r²SCAN predicts that BaNbSbO6 in P-31c has a formation enthalpy of -2.55 eV/atom.
r²SCAN predicts that Ra2AmIrO6 in Fm-3m has a formation enthalpy of -2.42 eV/atom.
r2SCAN+rVV10 predicts that Cs2Ag2BaI6 in C2/m has a formation enthalpy of -1.25 eV/atom.
r2SCAN+U gives Cu2NiO4 in C2/m a formation enthalpy of -0.76 eV/atom.